According to r2SCAN, L10 PtZn (space group P4/mmm) has a Pt–Zn nearest-neighbor distance of 2.64 Å.

According to r²SCAN+rVV10 with HSE06 band edges, P-3m1 PtSe<sub>2</sub>(0001) deposited on Pna2<sub>1</sub> CdP<sub>2</sub>(100) (remark: this method failed a lab check: a barrier's change between two metals on one substrate) has a Φ<sub>Bn</sub> of 1.67 eV and a Φ<sub>Bp</sub> of 0.44 eV.

At the r2SCAN level, InGa3Sn2 (space group Cmmm) shows a bare Drude plasma energy of 10.16 eV, a lowest principal unscreened plasma frequency of 9.98 eV, an energy of the lowest-lying plasmon of 13.00 eV, a plasmonic quality factor −ε<sub>1</sub>/ε<sub>2</sub> at 633 nm of 2.0, an opaque-surface solar absorptance α<sub>sol</sub> of 10 % and a daylight transmission at 10 nm thickness of 10 %.

At the r2SCAN level, orthorhombic KCaP<sub>3</sub>O<sub>9</sub> (space group Pnma) shows a formation enthalpy of -2.63 eV per atom.

According to r2SCAN, K3NaW2O8 (space group C2/c) has a bulk modulus (K) of 29.0 GPa.

According to r²SCAN+rVV10, monoclinic K<sub>2</sub>LaCeTe<sub>4</sub> (space group P2/m) has a K 3p electron count per atom (filled states) of 6.0, a centroid of the occupied K 3p PDOS (E<sub>VBM</sub> = 0) of -14.14 eV, a La 5d electron count per atom (filled states) of 1.8, a La 4f electron count per atom (filled states) of 0.2, a centroid of the occupied La 4f PDOS (E<sub>VBM</sub> = 0) of -1.48 eV and a Ce 5d electron count per atom (filled states) of 1.8.

According to r2SCAN, the (110) surface of MgSb2O6 (space group P42/mnm) (ending in 3 O over Mg2Sb4O6) has a surface energy γ of 1.44 J/m².

According to r²SCAN shifted to the HSE06 gap, spinel CuAl<sub>5</sub>S<sub>8</sub> has a direct contribution to the absorption coefficient at 589 nm of 0.00 per μm and an ideal solar conversion efficiency of a 0.5 micron thick PV cell without phonon-assisted absorption of 10.5 %.

At the r²SCAN + spin-orbit coupling level, orthorhombic Ti<sub>2</sub>Fe<sub>3</sub>Si<sub>4</sub> (space group Cmce) shows a magnetization due to electron spin of 0.40 T.

At the HSE06 + spin-orbit coupling level, the interface of GaAs<sub>0.8125</sub>P<sub>0.1875</sub> with In<sub>0.25</sub>Al<sub>0.75</sub>P, (001) orientation, at the in-plane lattice constant of GaAs shows a conduction band lineup (second layer measured from the first layer) of -0.178 eV, a valence band lineup (first layer measured from the second layer) of 0.768 eV, a calculated band gap E<sub>g</sub> of the first layer of 1.46 eV and a calculated band gap E<sub>g</sub> of the second layer of 2.05 eV.

At the r²SCAN+rVV10 level, monoclinic Ba<sub>3</sub>Si<sub>2</sub>N<sub>2</sub> (space group P2<sub>1</sub>/m) shows a real part of the dielectric function at 633 nm of 7.8 and an ε″(633 nm) of 5.7.

At the r²SCAN shifted to the HSE06 gap level, orthorhombic Y<sub>2</sub>Si(PO<sub>4</sub>)<sub>2</sub>(P<sub>2</sub>O<sub>7</sub>) (space group P2<sub>1</sub>2<sub>1</sub>2) shows a RI at 589 nm (along a) of 1.56, a refractive index for 589 nm light polarised parallel to the b-axis of 1.58 and a real part of the refractive index for E ∥ c at 589 nm of 1.61.

At the r2SCAN level, orthorhombic Na<sub>2</sub>AuP (space group Cmcm) shows a linear pressure coefficient of E<sub>g</sub> of -11.4 meV/GPa, a calculated volume deformation potential of the band gap a<sub>V</sub> of 0.40 eV, a calculated V(∂E<sub>g</sub>^dir/∂V) of 0.02 eV and a bulk modulus (K) of 34.9 GPa.

Experiment gives AuCu3 (phase not stated) a formation enthalpy of -27.5 kJ/mol (298 K). At the PBEsol level, orthorhombic AuCu<sub>3</sub> (space group Pmm2) shows a formation enthalpy of 0.00 eV per atom.

At the r²SCAN+rVV10 level, monoclinic C<sub>8</sub>H<sub>13</sub>NO<sub>6</sub> (space group P2<sub>1</sub>) shows an E<sub>hull</sub> of 340 meV per atom, a cohesion energy of 4.45 eV per atom and a crystal density of 1.68 g/cc.

According to r²SCAN + spin-orbit coupling, free carriers (electrons) in triclinic HgC<sub>12</sub>N<sub>6</sub>H<sub>8</sub>Br<sub>2</sub> (space group P-1) (remark: The undoped crystal's own electrons and holes change the coefficient by 10 μV/K or more up to 10¹⁸ per cm³ at 900 K, and the second set's often at heavier doping and lower temperature too. Those values hang on the gap, and on giving electrons and holes the same relaxation time. r2SCAN usually makes a gap too narrow. HSE06 gives these bands a gap of 2.51 eV) has a 900 K Seebeck coefficient when doped to 1e+18 carriers per cubic centimeter of -612 μV/K, a 900 K Seebeck coefficient when doped to 1e+19 carriers per cubic centimeter of -524 μV/K, a 900 K Seebeck coefficient when doped to 1e+20 carriers per cubic centimeter of -326 μV/K and a 900 K Seebeck coefficient when doped to 1e+21 carriers per cubic centimeter of -119 μV/K.

According to PBEsol, cubic Ca<sub>2</sub>PdAu(110) (space group Fm-3m) (7.5 Å thick) has an E<sub>vac</sub> − E<sub>F</sub> of 3.05 eV.

According to r²SCAN+U, LiSrLa3FeO8 (space group Amm2) has an electron effective mass along b of 33 m_e and an a-axis electron effective mass of 36 m_e.

At the r2SCAN level, tetragonal Sr<sub>2</sub>Pd<sub>5</sub>Cu<sub>2</sub>Sb (space group P4/mbm) shows a calculated E<sub>g</sub>^SOC of 0.00 eV.

According to PBEsol, tetragonal PdNi<sub>12</sub>Ag<sub>3</sub> (space group P4/mmm) has an incompressibility of 198 GPa.

According to MACE-MPA-0 (machine-learned potential), orthorhombic HfTi<sub>2</sub>Fe (space group Immm) (remark: without LO-TO splitting) has a highest optical phonon frequency at Γ of 228 cm^-1.

According to r2SCAN, orthorhombic Gd<sub>2</sub>(CN<sub>2</sub>)NCl (space group Cmmm) has a ⟨V<sub>Bader</sub>⟩(Gd) of 16.0 Å^3, a ⟨V<sub>Bader</sub>⟩(C) of 6.2 Å^3, a ⟨V<sub>Bader</sub>⟩(N) of 15.5 Å^3 and a ⟨V<sub>Bader</sub>⟩(Cl) of 28.0 Å^3.

According to r2SCAN, BaSr2RuO5 (space group Imm2) has a total magnetic moment per atom of 0.09 Bohr magnetons per atom.

According to r²SCAN+rVV10, triclinic C<sub>8</sub>H<sub>7</sub>O<sub>9</sub>Tb (space group P-1) has an incompressibility of 41 GPa.

According to LDA, hexagonal TaZn<sub>5</sub> (space group P-62m) has a density of states within about 0.2 eV of the Fermi energy of 0.527 states/eV per atom.

At the r2SCAN level, tetragonal Ti<sub>5</sub>Mo (space group P4/mmm) shows a mean Bader charge on titanium atoms of 0.31 e and a mean Bader charge on molybdenum atoms of -1.54 e.

According to r²SCAN with HSE06 band edges, Eu incorporated on the Hf sublattice (Eu<sub>Hf</sub>) in tetragonal HfO<sub>2</sub> (in the growth environment that most promotes this defect) (remark: further charges may be stable) has a defect formation energy ΔH<sub>D</sub>,q (q = +3, E<sub>F</sub> = E<sub>V</sub>) of 1.97 eV, a defect formation energy ΔH<sub>D</sub>,q (q = +2, E<sub>F</sub> = E<sub>V</sub>) of 2.67 eV, a defect formation energy ΔH<sub>D</sub>,q (q = +1, E<sub>F</sub> = E<sub>V</sub>) of 2.59 eV, a defect formation energy ΔH<sub>D</sub>,q (q = -1, E<sub>F</sub> = E<sub>V</sub>) of 2.96 eV, a defect formation energy ΔH<sub>D</sub>,q (q = -2, E<sub>F</sub> = E<sub>V</sub>) of 7.11 eV and a defect formation energy ΔH<sub>D</sub>,q (q = -3, E<sub>F</sub> = E<sub>V</sub>) of 12.88 eV.

At the r2SCAN level, hexagonal V<sub>2</sub>AlN (space group P6<sub>3</sub>/mmc) shows a volume per atom of 11.7 Å³ per atom.

At the r2SCAN level, orthorhombic VCoNi (space group Cmcm) shows an unscreened plasma frequency of 2.41 eV, a v<sub>F</sub>,rms of 2.43 ×10⁵ m/s, an electrical resistivity times electron MFP of 22.8 ×10⁻¹⁶ Ω m², a minimum plasma energy ħω_p of 1.09 eV, a maximum plasma frequency of 3.16 eV and a resistivity–mean free path product along the best axis of 14.1 ×10⁻¹⁶ Ω m².

According to r2SCAN, Sr2CuO2Br (space group R-3m) has a r.m.s. amplitude of thermal vibration of Br along the c-axis at T = 298 K of 0.108 Å and an rms displacement of Br perpendicular to c at 298 K of 0.123 Å.

At the PET-OMat-S+D3(BJ) (machine-learned potential) level, K₂ThBr₆ (space group P3̄1m) shows an incompressibility of 9 GPa.

At the r²SCAN shifted to the HSE06 gap level, monoclinic Sr<sub>2</sub>V<sub>2</sub>O<sub>7</sub> (space group C2/m) shows a n(0) of 1.87, a high-frequency dielectric constant of 3.50, a real refractive index (589 nm) of 1.92, a long-wavelength Δn of 0.084, a birefringence value (Δn) at λ = 589 nm of 0.089 and a constringence of 26.